Computed values

We ran r2SCAN+rVV10 on RbK2Hg2Br7 (I4/mmm) and found that its unit cell volume is 823.4 Å³ and its number of atoms in the cell is 24.
When NaPtGe₃ (I4mm) is calculated with r²SCAN, the unit cell volume is 198.6 Å³ and the number of atoms in the cell is 10.
When LiZnPS₄ (I4̄) is calculated with r²SCAN, the unit cell volume is 298.9 Å³ and the number of formula units Z is 2.
When NbAg₂ (P6/mmm) is calculated with SOGGA, the unit cell volume is 49.31 Å³ and the number of formula units Z is 1.
When AgAlO2 (P3m1) is calculated with GGA-PBEsol, the unit cell volume is 42.55 Å³ and the number of atoms in the cell is 4.
We ran r2SCAN+U+rVV10 on RbPbVCl6 (P312) and found that its unit cell volume (9 atoms) is 282.5 Å³.
When Np(PO₄)F (Pnma) is calculated with r2SCAN+U, the unit cell volume is 382.2 Å³ and the number of formula units Z is 4.
We ran r²SCAN on Sc₃GeN₂ (P6₃/mmc) and found that its unit cell volume is 167.8 Å³ and its number of atoms in the cell is 12.
When C₄O₂N₄S₂ (C2/m) is calculated with r2SCAN+D4, the unit cell volume is 333.8 Å³ and the number of atoms in the cell is 24.
We ran r²SCAN on Au₆AlSi (I4̄2m) and found that its unit cell volume is 597.1 Å³ and its number of atoms in the cell is 32.
We ran GGA-PBE on Rb₃AgSn₄ (Pmmn) and found that its unit cell volume (Z = 2) is 661.8 Å³.
We ran r²SCAN on CrIr₃ (P6₃/mmc) and found that its unit cell volume is 109.4 Å³ and its number of formula units Z is 2.